DFT results

Within r2SCAN+rVV10, Li2HgPb (F-43m) is found to have a magnetic moment per formula unit of 0.00 μB.

Within r²SCAN, TiInN2 (R-3m) is found to have a magnetic moment per formula unit of 0.00 μB.

Ag3F (P63/mcm) was studied in r2SCAN+D3, where its magnetic moment per formula unit equals 0.00 μB.

lithium orthoniobate (P6_3/mmc) was studied in r²SCAN, where its magnetic moment per formula unit equals 0.00 μB.

Within GGA-PBEsol, PuRh2 (Fd-3m) is found to have a magnetic moment per formula unit of 4.72 μB.

Hf2NbC2N (Immm) was studied in r²SCAN, where its magnetic moment per formula unit equals 0.00 μB.

Li4CoPoO6 (C2) was studied in r2SCAN+U, where its magnetic moment per formula unit equals 0.00 μB.

Within r²SCAN, B2 RhHf is found to have a magnetic moment per formula unit of 0.00 μB.

Within rev-vdW-DF2, Pt2VS3Se3 (P3m1) (remark: another spin order may be lower) is found to have a magnetic moment per formula unit of 1.12 μB.

Within r²SCAN, WFeF6 (Fm-3m) (remark: another spin order may be lower) is found to have a magnetic moment per formula unit of 2.0 μB.

Within LDA, nickel orthotellurate (R3) is found to have a magnetic moment per formula unit of 2.0 μB.

Within TM, Cu5Ag4Co3 (P3m1) (remark: another spin order may be lower) is found to have a magnetic moment per formula unit of 5.21 μB.

Zn6MnV (P4/mmm) was studied in GGA-PBEsol (remark: doubtful; another spin order may be lower), where its magnetic moment per formula unit equals 1.62 μB.

RbScC2O6 (C2/c) was studied in r²SCAN, where its magnetic moment per formula unit equals 0.00 μB.

Within PBEsol+SOC, Au3Ti (Pm-3m) (remark: another spin order may be lower) is found to have a magnetic moment per formula unit of 1.64 μB.

IrRaF6 (R-3) was studied in r²SCAN, where its magnetic moment per formula unit equals 1.00 μB.

Within r2SCAN+rVV10, SrAgTeF (P4/nmm) is found to have a magnetic moment per formula unit of 0.00 μB.

Within B3LYP, rutile nickel(II) fluoride is found to have a magnetic moment per formula unit of 0.00 μB.

Within r²SCAN, Ni12Fe3Mn (P4/mmm) (remark: another spin order may be lower) is found to have a magnetic moment per formula unit of 21.37 μB.

Within r²SCAN, CoYB4 (Imma) is found to have a magnetic moment per formula unit of 0.80 μB.

Within r²SCAN, MnCd16Hg15O16Se16 (P1) (remark: the magnetic order is undecided) is found to have a magnetic moment per formula unit of 4.97 μB.

RuCa3O6 (R-3) was studied in r²SCAN, where its magnetic moment per formula unit equals 2.0 μB.

Hg2SiO3(CO3) (Pmc21) was studied in r²SCAN, where its magnetic moment per formula unit equals 0.00 μB.

Within r²SCAN, Zn3Co3Zr3H2 (P-62m) is found to have a magnetic moment per formula unit of 0.00 μB.